Q: What does r2SCAN+rVV10 give for amorphous Ge51Ti49 oxide (remark: a learned potential made the glass; this method failed its lab check; its conductivities tend to be low)?
A: The thermal conductivity at 600 K from Allen-Feldman theory is 0.942 W/mK.

Q: What does r2SCAN+rVV10 give for ordered SiTe₀.₅S₁.₅ (C2) (temperature: 300)?
A: The LTC in the direction of easiest heat flow at 300 K from the phonon Boltzmann equation at the r2SCAN level is 10.63 W/mK, the κ_L (avg., isotopically pure, 300 K, r2SCAN-BTE) is 8.42 W/mK, the four-phonon scattering rate of heat-carrying phonons normalized to their total rate at 300 K (Boltzmann equation, r2SCAN functional) is 7.8 %, the κ-weighted median phonon MFP (r2SCAN, BTE, 300 K) is 59.3 nm, the a-axis lattice thermal conductivity at 300 K (r2SCAN, phonon BTE) is 7.39 W/mK and the r2SCAN lattice thermal conductivity κ_L in the b direction at 300 K from the phonon Boltzmann equation is 6.62 W/mK.

Task: estimate the r2SCAN with spin–orbit coupling result for ZnCrP2O7 (P-1).
Answer: MAE density 0.47 MJ/m³ and magnetic anisotropy energy (MAE) 0.37 meV per magnetic atom

Q: What does DFT-r2SCAN give for In3 Zr7 (C2/m)?
A: The electron occupation of the 4d subshell per zirconium atom is 3.1, the DOS-weighted average of E − E_F over occupied Zr 4d states is -1.38 eV, the electron occupation of the 5s subshell per indium atom is 1.1, the DOS-weighted average of E − E_F over occupied In 5s states is -6.14 eV, the electron occupation of the 5p subshell per indium atom is 2.4 and the DOS-weighted average of E − E_F over occupied In 5p states is -2.32 eV.

Q: What does DFT-r2SCAN give for Ge2 Mn3 (R3̄m)?
A: The shear elastic modulus is 70.1 GPa, the tensile modulus is 159 GPa, the Poisson's ratio (μ) is 0.13, the density is 6.83 g cm⁻³, the bulk modulus under hydrostatic loading is 72.3 GPa and the universal anisotropy index A^U is 0.09.

Task: estimate the r2SCAN+rVV10 shifted to the HSE06 gap result for At2 K2 O1 Rb2 (I4/mmm).
Answer: ordinary refractive index at 589 nm 1.85 and index of refraction along c at a wavelength of 589 nm 1.92

Q: What does DFT-HSE06 give for Sr3(AsO4)2 (P21/c)?
A: The computed band gap is 5.7 eV.

Task: estimate the DFT-r2SCAN result for Ag1 Ga1 Ge2 O6 (C2/c).
Answer: density 5.91 g cm⁻³, energy relative to competing phases 51 meV per atom and cohesion energy 4.66 eV per atom